First-principles data

r²SCAN+rVV10 gives TaHfSe4 in P2/m an average interband contribution to Im(ε) in the 800–2500 nm range of 4.0. HSE06 predicts that gallium-site magnesium neighboring gallium-site magnesium in GaAs has a magnetic moment (q = -2) of 0 μB. HSE06 on a learned potential's paths gives Al migration by the interstitial mechanism in InAl3As4 in P-43m (charge: 3, path: the easiest) a migration barrier of 1.44 eV. r2SCAN gives UYC2 in R-3m a magnitude of the spin contribution to the uranium magnetic moment in the presence of SOC of 0.74 μB.